Calculated properties

* Ni2In-type NiMnGe: r²SCAN (remark: metallic, and in good metals electrons carry most of the heat) ratio of bulk to shear moduli (K/G) 2.06, longitudinal sound velocity 5.36 km s⁻¹, sound velocity vT (shear mode) 2.91 km s⁻¹, average acoustic velocity 3.24 km s⁻¹, characteristic Debye temperature Θ 410 K, minimum lattice thermal conductivity 1.1 W/mK
* Y3RuB7 (Cmcm): r²SCAN (remark: metallic, and in good metals electrons carry most of the heat) ratio of bulk to shear moduli (K/G) 1.17, longitudinal sound velocity 8.15 km s⁻¹, sound velocity vT (shear mode) 5.15 km s⁻¹, average acoustic velocity 5.67 km s⁻¹, characteristic Debye temperature Θ 742 K, minimum lattice thermal conductivity 2.0 W/mK
* Al8Au4LaSi (P4mm): r²SCAN (remark: metallic, and in good metals electrons carry most of the heat) ratio of bulk to shear moduli (K/G) 2.14, longitudinal sound velocity 4.95 km s⁻¹, sound velocity vT (shear mode) 2.66 km s⁻¹, average acoustic velocity 2.96 km s⁻¹, characteristic Debye temperature Θ 332 K, minimum lattice thermal conductivity 0.81 W/mK
* Ir2NbTaY (I-4m2): r²SCAN (remark: metallic, and in good metals electrons carry most of the heat) ratio of bulk to shear moduli (K/G) 2.92, longitudinal sound velocity 4.61 km s⁻¹, sound velocity vT (shear mode) 2.24 km s⁻¹, average acoustic velocity 2.51 km s⁻¹, characteristic Debye temperature Θ 274 K, minimum lattice thermal conductivity 0.68 W/mK
* Sn2Ni2TaSc (R3m): r²SCAN ratio of bulk to shear moduli (K/G) 1.63, longitudinal sound velocity 5.22 km s⁻¹, sound velocity vT (shear mode) 3.03 km s⁻¹, average acoustic velocity 3.36 km s⁻¹, characteristic Debye temperature Θ 381 K, minimum lattice thermal conductivity 0.91 W/mK
* Ba3Pb2B3O9Br (C2221): r²SCAN ratio of bulk to shear moduli (K/G) 2.15, longitudinal sound velocity 3.80 km s⁻¹, sound velocity vT (shear mode) 2.03 km s⁻¹, average acoustic velocity 2.27 km s⁻¹, characteristic Debye temperature Θ 263 K, minimum lattice thermal conductivity 0.66 W/mK
* Bi4PtRhBa2 (Amm2): r2SCAN+rVV10 (remark: metallic, and in good metals electrons carry most of the heat) ratio of bulk to shear moduli (K/G) 2.73, longitudinal sound velocity 3.00 km s⁻¹, sound velocity vT (shear mode) 1.49 km s⁻¹, average acoustic velocity 1.67 km s⁻¹, characteristic Debye temperature Θ 160 K, minimum lattice thermal conductivity 0.34 W/mK
* InCoTiHf (P4mm): r²SCAN (remark: metallic, and in good metals electrons carry most of the heat) ratio of bulk to shear moduli (K/G) 2.45, longitudinal sound velocity 4.47 km s⁻¹, sound velocity vT (shear mode) 2.30 km s⁻¹, average acoustic velocity 2.58 km s⁻¹, characteristic Debye temperature Θ 296 K, minimum lattice thermal conductivity 0.75 W/mK
* La5YMg6 (Cmmm): r²SCAN (remark: metallic, and in good metals electrons carry most of the heat) ratio of bulk to shear moduli (K/G) 1.70, longitudinal sound velocity 3.88 km s⁻¹, sound velocity vT (shear mode) 2.23 km s⁻¹, average acoustic velocity 2.48 km s⁻¹, characteristic Debye temperature Θ 235 K, minimum lattice thermal conductivity 0.47 W/mK
* In2HfSc (P4/mmm): r²SCAN (remark: metallic, and in good metals electrons carry most of the heat) ratio of bulk to shear moduli (K/G) 1.64, longitudinal sound velocity 4.29 km s⁻¹, sound velocity vT (shear mode) 2.49 km s⁻¹, average acoustic velocity 2.76 km s⁻¹, characteristic Debye temperature Θ 294 K, minimum lattice thermal conductivity 0.66 W/mK
* Ir2Ag3LiO6 (C2/m): r²SCAN ratio of bulk to shear moduli (K/G) 4.40, longitudinal sound velocity 4.00 km s⁻¹, sound velocity vT (shear mode) 1.67 km s⁻¹, average acoustic velocity 1.89 km s⁻¹, characteristic Debye temperature Θ 241 K, minimum lattice thermal conductivity 0.75 W/mK
* BaGaBi (P3m1): r2SCAN+rVV10 ratio of bulk to shear moduli (K/G) 1.81, longitudinal sound velocity 3.04 km s⁻¹, sound velocity vT (shear mode) 1.71 km s⁻¹, average acoustic velocity 1.90 km s⁻¹, characteristic Debye temperature Θ 176 K, minimum lattice thermal conductivity 0.35 W/mK
* Ca3PN (Pm-3m): r²SCAN ratio of bulk to shear moduli (K/G) 1.18, longitudinal sound velocity 7.44 km s⁻¹, sound velocity vT (shear mode) 4.69 km s⁻¹, average acoustic velocity 5.16 km s⁻¹, characteristic Debye temperature Θ 559 K, minimum lattice thermal conductivity 1.2 W/mK
* CaCoSe2O8 (R-3): r2SCAN+U ratio of bulk to shear moduli (K/G) 2.22, longitudinal sound velocity 4.94 km s⁻¹, sound velocity vT (shear mode) 2.62 km s⁻¹, average acoustic velocity 2.93 km s⁻¹, characteristic Debye temperature Θ 379 K, minimum lattice thermal conductivity 1.1 W/mK
* CrCoAgF6 (P-31c): r2SCAN+U ratio of bulk to shear moduli (K/G) 3.26, longitudinal sound velocity 4.26 km s⁻¹, sound velocity vT (shear mode) 1.99 km s⁻¹, average acoustic velocity 2.24 km s⁻¹, characteristic Debye temperature Θ 278 K, minimum lattice thermal conductivity 0.80 W/mK
* AuAl7 (Fm-3m): r²SCAN (remark: metallic, and in good metals electrons carry most of the heat) ratio of bulk to shear moduli (K/G) 1.97, longitudinal sound velocity 5.88 km s⁻¹, sound velocity vT (shear mode) 3.24 km s⁻¹, average acoustic velocity 3.61 km s⁻¹, characteristic Debye temperature Θ 427 K, minimum lattice thermal conductivity 1.1 W/mK
* Zr3P2 (Pnma): r²SCAN (remark: metallic, and in good metals electrons carry most of the heat) ratio of bulk to shear moduli (K/G) 1.87, longitudinal sound velocity 6.50 km s⁻¹, sound velocity vT (shear mode) 3.63 km s⁻¹, average acoustic velocity 4.04 km s⁻¹, characteristic Debye temperature Θ 452 K, minimum lattice thermal conductivity 1.1 W/mK
* Zr5Sb (Cmmm): r²SCAN (remark: metallic, and in good metals electrons carry most of the heat) ratio of bulk to shear moduli (K/G) 2.98, longitudinal sound velocity 4.53 km s⁻¹, sound velocity vT (shear mode) 2.18 km s⁻¹, average acoustic velocity 2.45 km s⁻¹, characteristic Debye temperature Θ 258 K, minimum lattice thermal conductivity 0.62 W/mK
* Y8BSe3S4 (R-3m): r²SCAN (remark: metallic, and in good metals electrons carry most of the heat) ratio of bulk to shear moduli (K/G) 1.58, longitudinal sound velocity 5.61 km s⁻¹, sound velocity vT (shear mode) 3.29 km s⁻¹, average acoustic velocity 3.65 km s⁻¹, characteristic Debye temperature Θ 386 K, minimum lattice thermal conductivity 0.86 W/mK
* GdRuO3 (Pnma): r²SCAN ratio of bulk to shear moduli (K/G) 2.72, longitudinal sound velocity 5.90 km s⁻¹, sound velocity vT (shear mode) 2.93 km s⁻¹, average acoustic velocity 3.29 km s⁻¹, characteristic Debye temperature Θ 431 K, minimum lattice thermal conductivity 1.3 W/mK
* La3AgC (C2/m): r²SCAN ratio of bulk to shear moduli (K/G) 2.59, longitudinal sound velocity 3.09 km s⁻¹, sound velocity vT (shear mode) 1.56 km s⁻¹, average acoustic velocity 1.75 km s⁻¹, characteristic Debye temperature Θ 172 K, minimum lattice thermal conductivity 0.38 W/mK
* anhydrous carnotite (VUKO6): r²SCAN ratio of bulk to shear moduli (K/G) 1.88, longitudinal sound velocity 3.56 km s⁻¹, sound velocity vT (shear mode) 1.99 km s⁻¹, average acoustic velocity 2.21 km s⁻¹, characteristic Debye temperature Θ 262 K, minimum lattice thermal conductivity 0.66 W/mK
* Ni12Nd2P7 (P-6): r²SCAN (remark: metallic, and in good metals electrons carry most of the heat) ratio of bulk to shear moduli (K/G) 2.26, longitudinal sound velocity 6.07 km s⁻¹, sound velocity vT (shear mode) 3.20 km s⁻¹, average acoustic velocity 3.58 km s⁻¹, characteristic Debye temperature Θ 458 K, minimum lattice thermal conductivity 1.3 W/mK
* La4GeTe3 (Cmmm): r2SCAN+rVV10 (remark: metallic, and in good metals electrons carry most of the heat) ratio of bulk to shear moduli (K/G) 1.86, longitudinal sound velocity 4.01 km s⁻¹, sound velocity vT (shear mode) 2.24 km s⁻¹, average acoustic velocity 2.50 km s⁻¹, characteristic Debye temperature Θ 232 K, minimum lattice thermal conductivity 0.46 W/mK